Task: estimate the DFT (r2SCAN) result for intermetallic Sc3Zr [P-6m2].
Answer: lightness (L*) 80, CIE a* 1, CIELAB b* (+ yellow, − blue) -2 and CIELAB chroma 2

Q: What does r2SCAN+rVV10 with HSE06 band edges give for F-43m BeS(100)/Cmcm SnSe(010)?
A: The valence band offset Ev(film) − Ev(substrate) is -0.95 eV and the conduction band offset Ec(film) − Ec(substrate) is 2.64 eV.

Task: estimate the DFT (r2SCAN) result for intermetallic YZr5In6 [Immm].
Answer: site-projected magnetic moment of Y 0.20 μB

Task: estimate the r2SCAN-L result for a neutral palladium vacancy defect in intermetallic ZrIr2Pd [P4/mmm] (32-atom supercell).
Answer: DOS within ~0.4 eV of EF 0.769 states/eV per atom

Task: estimate the r2SCAN+rVV10 and r2SCAN result for BaAg2SiSe4 [I222].
Answer: frequency ω of the strongest infrared-active mode 402 1/cm, intensity of the strongest infrared line 413 km/mol, sum of IR intensities 1567 km/mol and frequency of the highest polar LO mode 429 1/cm

Q: What does DFT (r2SCAN) give for a (100) slab of intermetallic Pt4Ni3Sn [I4/mmm] (d_slab = 5.8 Å) (remark: doubtful)?
A: The magnetic moment is 0.4 μB/atom.

Q: What does r2SCAN+rVV10 give for the Cmcm TlI(010)/R-3c Al2O3(01-12) interface, coincidence cell 2?
A: The interfacial work of separation is 0.417 J/m2, the shortest film–substrate distance is 2.78 angstrom and the interface dipole potential is -0.125 eV.

Q: What does DFT (r2SCAN) give for intermetallic SrAu4In4 [P4_2/nmc]?
A: The electronic DOS at the Fermi energy is 0.38 per eV per atom.

Q: What does hybrid DFT (HSE06) give for cubic perovskite rubidium magnesium chloride (ε_biax = +1% in the (110) plane, all other strains zero)?
A: The frequency of the lowest Γ-point optical mode (negative values denote imaginary frequencies) is 61.75 1/cm.

Q: What does r2SCAN+rVV10 give for the thallium copper zirconium telluride TlCuZrTe3 [P2_1/m]?
A: The occupation n_6s per Tl atom is 1.9, the Tl 6s-band center vs. VBM (occupied states) is -5.40 eV, the occupation n_6p per Tl atom is 1.1, the occupation n_3d per Cu atom is 9.8, the Cu 3d-band center vs. VBM (occupied states) is -2.80 eV and the occupation n_4d per Zr atom is 2.9.

Task: estimate the EAM (force field) result for intermetallic Co3Ni3Pt2 [Pmmn] ((2,2) superlattice).
Answer: V/N 12 A^3/atom

Q: What does r2SCAN+U+rVV10 give for the zinc manganese bromide Zn2MnBr6 [Ibam]?
A: The E_hull is 50 meV atom⁻¹ and the mass per unit volume is 4.01 g/cm3.

Q: What does TM give for intermetallic VCr3 [Immm]?
A: The enthalpy of formation is 0.0 eV per atom.

Task: estimate the DFT (r2SCAN) result for La2NiPt4Sn3 [P-4m2].
Answer: magnetic moment 0.0 μB/atom

Task: estimate the DFT (r2SCAN) result for the technetium phosphide TcP3 [Pnma].
Answer: shear modulus 132 GPa, E-modulus 315 GPa, negative ratio of transverse to axial strain 0.19, mass per unit volume 5.14 g/cm3, bulk modulus of elasticity 165 GPa and elastic anisotropy index Aᵁ 0.36

Q: What does DFT (r2SCAN) give for a dilute Ba solute in MnP-type NiSi [Pnma] (remark: it replaces Si; with a chemical potential of -0.31 eV for the replaced atom)?
A: The solution energy relative to the elemental solute is 4.43 eV.